triclinic Sn₄Ge₁₀SiC [P1]; MACE-MPA-0 (machine-learned potential); energy of formation: 0.2 eV/atom